Computed values

ZrSnTaSe4Te2 (#8); DFT-PBEsol; bulk modulus B: 23 GPa
C7H5KO5S (#2); r2SCAN+rVV10; bulk modulus B: 22 GPa